We ran r2SCAN+U on F6 Ni1 Pd1 Rb2 [Pmma] and found that its formation energy is -2.4 eV/atom.

We ran PET-OMAD-S (machine-learned potential) on Ge2 Ru1 W1 [Fm-3m] and found that its formation energy is 0.1 eV/atom.

When F6 K2 Pd1 Rh1 [I4/m] is calculated with DFT (r2SCAN), the formation energy is -2.1 eV/atom.

When Ga1 Ir3 Se5 [P21] (nonmagnetic calculation) is calculated with r2SCAN+rVV10, the formation energy is -0.4 eV/atom.

We ran HSE06+D3 on Cd1 Cl3 In1 [Pnma] and found that its formation energy is -1.2 eV/atom.

When Mg2 Se4 Si1 [Fd-3m] is calculated with DFT (PBEsol), the formation energy is -0.8 eV/atom.

When brownmillerite-type Sr2In2O5 is calculated with DFT (PBE), the formation energy is -2.1 eV/atom.

We ran DFT (PBE) on HgCrF6 [R-3] and found that its formation energy is -2.1 eV/atom.

When Ca1 Ge2 Mn1 Ni1 [P4/nmm] is calculated with DFT (r2SCAN), the formation energy is -0.5 eV/atom.

We ran DFT (r2SCAN) on B2 Hf1 O6 Pb1 [P21] and found that its formation energy is -2.7 eV/atom.

When Cl15 Mo2 W3 [C2/m] is calculated with r2SCAN+U+rVV10, the formation energy is -1.1 eV/atom.

When Cu1 W1 [P4/nmm] is calculated with PET-OMAD-S (machine-learned potential), the formation energy is 0.3 eV/atom.

When KYO2 [R-3m] is calculated with DFT (LDA), the formation energy is -3.1 eV/atom.

We ran r2SCAN+rVV10 on Al1 Li2 [Cmcm] and found that its formation energy is -0.2 eV/atom.

When SrPaN2 [R-3m] is calculated with DFT (r2SCAN), the formation energy is -1.5 eV/atom.

We ran DFT (r2SCAN) on Ba2 N1 O3 V1 [Pnma] and found that its formation energy is -2.6 eV/atom.

When Li1 Mg1 P1 Pt1 [F-43m] is calculated with DFT (r2SCAN), the formation energy is -0.6 eV/atom.

When Ba2 Mn2 O1 P2 [R-3m] is calculated with DFT (r2SCAN), the formation energy is -1.4 eV/atom.

We ran DFT (LDA) on In2 Ni1 [I4/mcm] and found that its formation energy is -0.1 eV/atom.

We ran DFT (r2SCAN) on 1T-Nb2CS2 and found that its formation energy is -1.0 eV/atom.

We ran DFT (r2SCAN) on Hg1 Ni1 [R-3m] and found that its formation energy is 0.3 eV/atom.

We ran DFT (r2SCAN) on B1 F1 K1 O4 P1 [Cc] and found that its formation energy is -2.7 eV/atom.

Experiment gives ZnS (phase not stated) a formation enthalpy of -205.98 kJ/mol (298.15 K). We ran DFT (PBEsol) on wurtzite ZnS [P63mc] (started as wurtzite) and found that its formation energy is -0.8 eV/atom.

We ran DFT (r2SCAN) on Li2AgSi [F-43m] and found that its formation energy is -0.2 eV/atom.